{"compound": "hexagonal Ni2In", "space_group": "P63/mmc", "method": "DFT-LDA", "remark": "doubtful: it includes the strain energy of another functional's geometry", "formation enthalpy [eV atom⁻¹]": -0.01}
{"compound": "hexagonal Rb2In2As2O", "space_group": "P63/mmc", "method": "r2SCAN+rVV10", "formation enthalpy [eV atom⁻¹]": -0.85}
{"compound": "Hg3SSe2", "space_group": "P3m1", "method": "DFT (PBEsol)", "formation enthalpy [eV atom⁻¹]": -0.19}
{"compound": "orthorhombic AgMnSnSe4", "space_group": "Imma", "method": "r2SCAN meta-GGA", "formation enthalpy [eV atom⁻¹]": -0.49}
{"compound": "Ba3V2O8", "space_group": "R-3m", "method": "revTPSS", "formation enthalpy [eV atom⁻¹]": -2.89}
{"compound": "HfS2", "space_group": "P-3m1", "method": "r2SCAN meta-GGA", "formation enthalpy [eV atom⁻¹]": -1.80}
{"compound": "tetragonal TiZrTa2Si2", "space_group": "I4mm", "method": "DFT-LDA", "formation enthalpy [eV atom⁻¹]": -0.65}
{"compound": "Pb2SnSeTe2", "space_group": "Immm", "method": "N12", "remark": "doubtful: it includes the strain energy of another functional's geometry", "formation enthalpy [eV atom⁻¹]": -0.33}